- hcp iron (P63/mmc, hexagonal): MEAM (force field) volume of the conventional unit cell 23.53 Å³, number of atoms in the cell 2
- Nb2OC (Imm2, orthorhombic): GGA-PBEsol unit cell volume 88.39 Å³, number of atoms in the cell 8
- NaInSi2O6 pyroxene: r2SCAN+rVV10 cell volume V 460.4 Å³, number of atoms in the cell 40
- praseodymium cuprate (I4/mmm, tetragonal): CHGNet 0.3.0 (machine-learned potential) unit cell volume (14 atoms) 199.7 Å³, volume per atom 14.26 Å³
- PuTiO5 (C2/m): r²SCAN unit cell volume 180.2 Å³, number of formula units Z 2
- Sc2CuZn3 (Pmm2, orthorhombic): r²SCAN unit cell volume 99.84 Å³, number of atoms in the cell 6
- half-Heusler TiPtSn (F-43m, cubic): LDA volume of the conventional unit cell 227.0 Å³, number of formula units Z 4, volume per atom 18.92 Å³
- neptunium triiodide (P63/m, hexagonal): r²SCAN (remark: not the ground state) unit cell volume 313.9 Å³, number of formula units Z 2, volume per atom 39.23 Å³
- Ga5AlP2As4 (Cm): r²SCAN cell volume 526.0 Å³, number of formula units Z 2, volume per atom 21.92 Å³
- ReAlSi (P4/nmm, tetragonal): r²SCAN cell volume 81.00 Å³, number of formula units Z 2
- Li4Fe6O11 (C2/m, monoclinic): r²SCAN volume of the conventional unit cell (42 atoms) 390.6 Å³
- Ti (Fm-3m): r²SCAN unit cell volume 69.39 Å³, number of atoms in the cell 4, volume per atom 17.35 Å³
- Ta2WMo5 (I4/mmm, tetragonal): r²SCAN unit cell volume 258.7 Å³, number of formula units Z 2, volume per atom 16.17 Å³
- silicon carbide (Amm2, orthorhombic): Tersoff (force field) unit-cell volume (Z = 8) 173.1 Å³
- Pb16Ti15MoO48 (Fmm2, orthorhombic): r²SCAN cell volume 4189 Å³, number of atoms in the cell 320
- ZnCdGeSiO6 (R3, rhombohedral): SevenNet-0 (machine-learned potential) unit cell volume (hexagonal axes) 318.9 Å³, number of atoms in the cell 30
- Hf2VB6 (P6/mmm): r²SCAN unit cell volume 83.88 Å³, number of atoms in the cell 9, volume per atom 9.320 Å³
- W2Ag2CuAl3 (P4mm, tetragonal): HSE06 conventional cell volume 121.8 Å³, number of formula units Z 1, volume per atom 15.22 Å³
- K6CdF8 (Fm-3m, cubic): r²SCAN cell volume (Z = 4) 1172 Å³
- calcium ferrite-type magnesium aluminate (Pnma, orthorhombic): r²SCAN unit cell volume 239.4 Å³, number of atoms in the cell 28
- ScAl4BN6 (P3m1, trigonal): GGA-PBE volume of the conventional unit cell 126.4 Å³, number of atoms in the cell 12, volume per atom 10.53 Å³
- In4GeS3 (I4/mmm): GGA-PBEsol volume of the unit cell 346.1 Å³, number of atoms in the cell 16
- AsNO (P32, trigonal): MACE-MPA-0 (machine-learned potential) unit-cell volume (Z = 3) 131.9 Å³
- InGaAl2Sb4 (R3m, rhombohedral): r2SCAN+rVV10 conventional cell volume (hexagonal axes) 727.4 Å³, number of formula units Z 3
- Li2TaNbO6 (Amm2): GGA-PBEsol unit-cell volume (20 atoms) 278.4 Å³
- Ag4TiS4 (I-42m, tetragonal): B3LYP+SOC unit-cell volume 433.1 Å³, number of formula units Z 2
- titanium orthosilicate (P2, monoclinic): GGA-PBE unit cell volume 300.7 Å³, number of atoms in the cell 18
- zirconium monosilicide (P21/m, monoclinic): r2SCAN+D3(BJ)+SOC unit-cell volume (4 atoms) 69.42 Å³, volume per atom 17.35 Å³
- Au3GeP7 (P21/m): r²SCAN volume of the unit cell 409.6 Å³, number of atoms in the cell 22
- MoAl5 (P6322, hexagonal): r²SCAN unit-cell volume 181.2 Å³, number of formula units Z 2
- CsAg2I2Cl (Cmcm): r2SCAN+rVV10 volume of the unit cell (24 atoms) 864.5 Å³
- In4S2Te3Se (P1, triclinic): HSE06 cell volume (10 atoms) 331.9 Å³